With r2SCAN, we obtain for Mg2TiO3 [P6_3/mmc] a net magnetization of 0.0 μB/atom.
Calculations on Rb2LiVCl6 [P-3m1] with r2SCAN+rVV10 (remark: the magnetic order is undecided) yield a net magnetization of 0.0 μB/atom.
Calculations on CeRu6B3 [P-6] with r2SCAN (remark: the magnetic order is undecided) yield a net magnetization of 0.1 μB/atom.
Calculations on Ag4SnTeSe2 [R-3m] with r2SCAN+rVV10 yield a net magnetization of 0.0 μB/atom.
With r2SCAN, we obtain for SrNbF7 [P2_1/m] a net magnetization of 0.0 μB/atom.
Calculations on manganosite (MnO) with PBE+U yield a net magnetization of 0.0 μB/atom.
With r2SCAN, we obtain for D023 ZrAl3 [I4/mmm] a net magnetization of 0.0 μB/atom.
Calculations on SrPo6Te2 [P4/nmm] with PBEsol yield a net magnetization of 0.0 μB/atom.
With PBEsol, we obtain for HfTiV2O8 [Pm] ((001) plane strained biaxially by -3%) a net magnetization of 0.2 μB/atom.
With r2SCAN+rVV10, we obtain for LiBiO2 [Fdd2] a net magnetization of 0.0 μB/atom.
Calculations on Ca2MgGa2 [P4/mbm] with r2SCAN yield a net magnetization of 0.0 μB/atom.
With r2SCAN, we obtain for TiTaIrPt5 [P4/mmm] a net magnetization of 0.0 μB/atom.
With PBE, we obtain for EuNi2B6 [Cmmm] a net magnetization of 0.7 μB/atom.
With r2SCAN+U, we obtain for Fe3CrO6 [P-1] a net magnetization of 0.2 μB/atom.
Calculations on EuPd2Bi2 [P4/nmm] with r2SCAN yield a net magnetization of 0.0 μB/atom.
Calculations on RbK5O3 [R-3m] with r2SCAN yield a net magnetization of 0.0 μB/atom.
Calculations on thoreaulite (SnTa2O6) with r2SCAN yield a net magnetization of 0.0 μB/atom.
With r2SCAN, we obtain for KB3C [Pnma] a net magnetization of 0.0 μB/atom.
With r2SCAN, we obtain for KSeO3 [P2_1/m] a net magnetization of 0.0 μB/atom.
Calculations on Ag2Sr9As2S7 [R-3m] with PBE yield a net magnetization of 0.0 μB/atom.
Calculations on Dy3PtAl3Si2 [P-62m] with PBE (remark: 4f moments left out) yield a net magnetization of 0.0 μB/atom.
With PBE, we obtain for CaSiP [P-6m2] a net magnetization of 0.0 μB/atom.
Calculations on SrZn2As2 [P-3m1] with HSE06 yield a net magnetization of 0.0 μB/atom.
With r2SCAN, we obtain for Ca4NiO6 [R-3c] a net magnetization of 0.0 μB/atom.